Computed values

With DFT-r2SCAN, we obtain for SrPdSn3 (I4mm) a net moment of 0.00 μB/formula unit.
Calculations on Nb$_{4}$Ag$_{2}$O$_{11}$ (P-1, #2) with DFT-r2SCAN yield a net moment of 0.00 μB/formula unit.
Calculations on Al$_{2}$TlPS$_{6}$ (I422, #97) with DFT-r2SCAN yield a net moment of 0.00 μB/formula unit.
With DFT-r2SCAN, we obtain for Sc8MgNi2 (C2/m) a net moment of 0.00 μB/formula unit.
With vdW-DF-cx, we obtain for MgAl2H8 (P-3m1) a net moment of 0.00 μB/formula unit.
Calculations on FePd (R-3m) with AM05 yield a net moment of 3.2 μB/formula unit.
Calculations on Zn$_{2}$GeSe$_{4}$ (I-42m, #121) with r2SCAN+rVV10 yield a net moment of 0.00 μB/formula unit.
With PBEsol+SOC, we obtain for HoNaRbKF$_{6}$ (F-43m, #216) (remark: another spin order may be lower) a net moment of 3.88 μB/formula unit.